Formula, Symmetry, Method, Permittivity at 633 nm (ε1), Permittivity at 633 nm (ε2)
bismuth arsenide (BiAs), Fm-3m, r2SCAN+rVV10, -52, 13
Zr2MnFe3, R-3m, r2SCAN, -0.60, 29
La6YTe8, Fm-3m, r2SCAN+rVV10, 2.8, 3.0
Sc6CSb2, Fm-3m, r2SCAN, 3.3, 8.8